Calculated properties

Formula, Space group, Functional, Remark, Result
amorphous Si₀.₈₉Y₀.₁₁O₁.₉₄, -, r2SCAN+rVV10, a learned potential made the glass, ρ 2.540 g/cm³; modulus of elasticity in tension 56.537 GPa; mean cationic coordination number ⟨CN⟩ 4.151; avg. bond length 1.709 Å; formation energy per atom (E_form) -3.037 eV atom⁻¹
Hf₂P₂TeSe, Imm2, hybrid DFT (HSE06), -, calculated bandgap 0.00 eV
AgCoCrF₆, P3̄1c, r2SCAN+U and HSE06, -, frequency of the highest polar LO mode 593 cm-1
CaIn2Bi, I-4m2, r2SCAN+rVV10, -, ε1 at 633 nm -21; dielectric loss factor ε″ at 633 nm wavelength 23